formula & space group & theory & result \\
\hline
Al2Ru & #225 & PBEsol & cell volume (Z = 4) 197.1 Å³ \\
Nd2S2Te & #139 & PBEsol & cell volume 264.5 Å³; number of formula units Z 2 \\
Pd5AuIn2 & #139 & PET-OMAD-S (machine-learned potential) & cell volume (Z = 2) 254.8 Å³; volume per atom 15.92 Å³ \\
Au2CdSiS3Te & #8 & PBEsol & cell volume (Z = 2) 364.0 Å³ \\
CdCl2-type NiI2 & R-3m & vdW-DF2 & cell volume (hexagonal axes) 299.2 Å³; number of formula units Z 3; volume per atom 33.24 Å³ \\
ScNi2B & #180 & r2SCAN & cell volume (12 atoms) 144.5 Å³ \\
FePtSi2 & #4 & PBE & cell volume (Z = 2) 102.2 Å³ \\
ThMn2P2 & #139 & r2SCAN & cell volume (Z = 2) 171.2 Å³ \\
MoCu8 & #139 & PET-OMat-S (machine-learned potential) & cell volume (18 atoms) 223.6 Å³ \\
KRbMg3GeP4 & #3 & r2SCAN & cell volume (Z = 1) 252.5 Å³; volume per atom 25.25 Å³ \\
WMoS4 & #187 & r2SCAN+rVV10 & cell volume 108.5 Å³; number of formula units Z 1 \\
CeHg2Cd & #225 & r2SCAN & cell volume (Z = 4) 395.5 Å³ \\
Nb3VO10 & #6 & PET-OMAD-S+D3(BJ) (machine-learned potential) & cell volume 163.4 Å³; number of formula units Z 1; volume per atom 11.67 Å³ \\
Y2MnCo3Ge4 & #115 & r2SCAN & cell volume 163.3 Å³; number of atoms in the cell 10 \\
CdHg7S6Se2 & #156 & PBEsol & cell volume 420.5 Å³; number of formula units Z 1; volume per atom 26.28 Å³ \\
SrMg2As2 & #164 & BLYP & cell volume (Z = 1) 131.9 Å³ \\
Ag & Fm-3m & r2SCAN & cell volume 69.46 Å³; number of atoms in the cell 4 \\
PVC2 & #186 & PBE+D3(BJ) & cell volume 82.23 Å³; number of formula units Z 2 \\
Sr3MgSe4 & #123 & r2SCAN & cell volume (8 atoms) 229.4 Å³ \\
Bi4Te3S3 & Pmn21 & r2SCAN+D3(BJ) & cell volume 627.4 Å³; number of formula units Z 2; volume per atom 31.37 Å³ \\
MgPt5P & #123 & r2SCAN & cell volume (7 atoms) 106.3 Å³ \\
CsNbB2O6 & #31 & PBE & cell volume (Z = 2) 307.2 Å³ \\
ordered Zr0.5Ti0.5C & #59 & PBEsol & cell volume 90.13 Å³; number of atoms in the cell 8; volume per atom 11.27 Å³ \\
Ni2CuAuS8 & #12 & r2SCAN+rVV10 & cell volume (24 atoms) 416.7 Å³; volume per atom 17.36 Å³ \\